r2SCAN gives SrRh2 [Fd-3m] a vibrational entropy (50 K) of 14.7 J/(mol K), a vibrational entropy (100 K) of 46.2 J/(mol K), a vibrational entropy (200 K) of 91.2 J/(mol K), a vibrational entropy (298 K) of 119.7 J/(mol K), a vibrational entropy (600 K) of 171.3 J/(mol K) and a vibrational entropy (1000 K) of 209.4 J/(mol K).

r2SCAN predicts that PtRhF6 [P-1] has a vibrational entropy (50 K) of 14.4 J/(mol K), a vibrational entropy (100 K) of 50.4 J/(mol K), a vibrational entropy (200 K) of 123.2 J/(mol K), a vibrational entropy (298 K) of 182.4 J/(mol K), a vibrational entropy (600 K) of 307.2 J/(mol K) and a vibrational entropy (1000 K) of 405.6 J/(mol K).

r2SCAN gives NiCr3S6 [R-3] a vibrational entropy (50 K) of 15 J/(mol K), a vibrational entropy (100 K) of 65 J/(mol K), a vibrational entropy (200 K) of 175 J/(mol K), a vibrational entropy (298 K) of 259 J/(mol K), a vibrational entropy (600 K) of 423 J/(mol K) and a vibrational entropy (1000 K) of 548 J/(mol K).

r2SCAN gives ordered Sr0.5Ca0.5O [R-3m] a vibrational entropy (50 K) of 2.2 J/(mol K), a vibrational entropy (100 K) of 10.8 J/(mol K), a vibrational entropy (200 K) of 31.2 J/(mol K), a vibrational entropy (298 K) of 47.4 J/(mol K), a vibrational entropy (600 K) of 79.8 J/(mol K) and a vibrational entropy (1000 K) of 104.8 J/(mol K).

r2SCAN predicts that Mg2SbN [P63/mmc] has a vibrational entropy (50 K) of 15.6 J/(mol K), a vibrational entropy (100 K) of 36.8 J/(mol K), a vibrational entropy (200 K) of 75.2 J/(mol K), a vibrational entropy (298 K) of 105.6 J/(mol K), a vibrational entropy (600 K) of 168.4 J/(mol K) and a vibrational entropy (1000 K) of 218.0 J/(mol K).

r2SCAN gives Ba3Sc2TeO9 [P6_3mc] a vibrational entropy (50 K) of 34 J/(mol K), a vibrational entropy (100 K) of 110 J/(mol K), a vibrational entropy (200 K) of 249 J/(mol K), a vibrational entropy (298 K) of 358 J/(mol K), a vibrational entropy (600 K) of 590 J/(mol K) and a vibrational entropy (1000 K) of 774 J/(mol K).

r2SCAN gives Mg4GeSi [R-3m] a vibrational entropy (50 K) of 7.8 J/(mol K), a vibrational entropy (100 K) of 40.2 J/(mol K), a vibrational entropy (200 K) of 109.8 J/(mol K), a vibrational entropy (298 K) of 161.4 J/(mol K), a vibrational entropy (600 K) of 261.0 J/(mol K) and a vibrational entropy (1000 K) of 336.6 J/(mol K).

r2SCAN gives B6P [R-3m] a vibrational entropy (50 K) of 0.0 J/(mol K), a vibrational entropy (100 K) of 2.8 J/(mol K), a vibrational entropy (200 K) of 18.9 J/(mol K), a vibrational entropy (298 K) of 43.4 J/(mol K), a vibrational entropy (600 K) of 121.1 J/(mol K) and a vibrational entropy (1000 K) of 198.1 J/(mol K).

r²SCAN+rVV10 gives AuAsSe [Cm] a vibrational entropy (50 K) of 19.5 J/(mol K), a vibrational entropy (100 K) of 48.0 J/(mol K), a vibrational entropy (200 K) of 90.9 J/(mol K), a vibrational entropy (298 K) of 118.8 J/(mol K), a vibrational entropy (600 K) of 169.8 J/(mol K) and a vibrational entropy (1000 K) of 207.6 J/(mol K).

r²SCAN+U predicts that BaMoO3 [C2221] has a vibrational entropy (50 K) of 14.5 J/(mol K), a vibrational entropy (100 K) of 40.5 J/(mol K), a vibrational entropy (200 K) of 88.0 J/(mol K), a vibrational entropy (298 K) of 125.5 J/(mol K), a vibrational entropy (600 K) of 203.5 J/(mol K) and a vibrational entropy (1000 K) of 265.0 J/(mol K). In experiments on BaMoO3 (Pm-3m), the standard entropy is 33.7 cal/(mol K) (298 K).

r²SCAN+rVV10 predicts that Ba2Sn3S8 [C2/m] has a vibrational entropy (50 K) of 57 J/(mol K), a vibrational entropy (100 K) of 155 J/(mol K), a vibrational entropy (200 K) of 320 J/(mol K), a vibrational entropy (298 K) of 434 J/(mol K), a vibrational entropy (600 K) of 651 J/(mol K) and a vibrational entropy (1000 K) of 815 J/(mol K).

r2SCAN predicts that La7Rh3 [P6_3mc] has a vibrational entropy (50 K) of 121 J/(mol K), a vibrational entropy (100 K) of 260 J/(mol K), a vibrational entropy (200 K) of 423 J/(mol K), a vibrational entropy (298 K) of 521 J/(mol K), a vibrational entropy (600 K) of 694 J/(mol K) and a vibrational entropy (1000 K) of 822 J/(mol K).

r²SCAN+rVV10 predicts that Cs4BiSbCl12 [I4_1/amd] has a vibrational entropy (50 K) of 157 J/(mol K), a vibrational entropy (100 K) of 347 J/(mol K), a vibrational entropy (200 K) of 608 J/(mol K), a vibrational entropy (298 K) of 776 J/(mol K), a vibrational entropy (600 K) of 1082 J/(mol K) and a vibrational entropy (1000 K) of 1310 J/(mol K).

r2SCAN predicts that V3B4 [Immm] has a vibrational entropy (50 K) of 0.7 J/(mol K), a vibrational entropy (100 K) of 7.7 J/(mol K), a vibrational entropy (200 K) of 39.2 J/(mol K), a vibrational entropy (298 K) of 75.6 J/(mol K), a vibrational entropy (600 K) of 169.4 J/(mol K) and a vibrational entropy (1000 K) of 250.6 J/(mol K).

r²SCAN+rVV10 predicts that CdIn4P4Se [R3m] has a vibrational entropy (50 K) of 56 J/(mol K), a vibrational entropy (100 K) of 133 J/(mol K), a vibrational entropy (200 K) of 256 J/(mol K), a vibrational entropy (298 K) of 343 J/(mol K), a vibrational entropy (600 K) of 509 J/(mol K) and a vibrational entropy (1000 K) of 635 J/(mol K).

r²SCAN+rVV10 gives CsPdTe [C2/m] a vibrational entropy (50 K) of 38.7 J/(mol K), a vibrational entropy (100 K) of 77.4 J/(mol K), a vibrational entropy (200 K) of 124.5 J/(mol K), a vibrational entropy (298 K) of 153.3 J/(mol K), a vibrational entropy (600 K) of 205.2 J/(mol K) and a vibrational entropy (1000 K) of 243.3 J/(mol K).